Simulation summary

Q: What does r²SCAN give for a zinc substitutional on mercury (Zn_Hg) (next to 4 Te) in ordered HgS0.25Te0.75 (P-4m2, no. 115) (substituted fraction x = 1/16)?
A: The energy of substitution is -0.71 eV.

Q: What does r2SCAN+rVV10 give for a platinum substitutional on nickel (Pt_Ni) in Ni3In2Se2 shandite (substituted fraction x = 1/12)?
A: The energy of substitution is -0.22 eV.

Q: What does optB86b-vdW give for a cadmium substitutional on gold (Cd_Au) in Nb6RhAu (Pm-3, no. 200) (substituted fraction x = 1/4) (remark: doubtful: it includes the strain energy of another functional's geometry)?
A: The energy of substitution is 1.02 eV.

Task: estimate the HSE06 result for a gallium substitutional on mercury (Ga_Hg) in Cd2HgZnTe4 (R3m, no. 160) (substituted fraction x = 1/4).
Answer: energy of substitution 0.57 eV